| Crystal | Space group | System | Method | Remark | Highest-frequency Γ mode without LO–TO splitting [cm⁻¹] |
|---|---|---|---|---|---|
| MgMn2SnO6 | R3 | - | MACE-MPA-0 (machine-learned potential) | without LO-TO splitting | 558 |
| Pb2CdS2Se | P-3m1 | at 1 GPa | DFT-PBEsol | without LO-TO splitting | 243 |
| Ag2Au | C2/m, no. 12 | ε_biax = -1.5% in the (001) plane | CHGNet 0.3.0 (machine-learned potential) | without LO-TO splitting | 133 |
| LuNbO6Sr2 | P2_1/c, no. 14 | - | DFT-r2SCAN | without LO-TO splitting | 792 |
| FeGa | R-3m, no. 166 | - | DFT-r2SCAN | without LO-TO splitting | 300 |
| Ti2PdSi2 | Immm | - | DFT-PBEsol | without LO-TO splitting | 508 |
| lithium calcium germanate (Li2CaGeO4) | I-42m, no. 121 | - | DFT-HSE06 | without LO-TO splitting | 745 |
| ordered Cd0.8Zn0.2S0.8Te0.2 | I-4m2, no. 119 | - | Stillinger-Weber (force field) | without LO-TO splitting | 428 |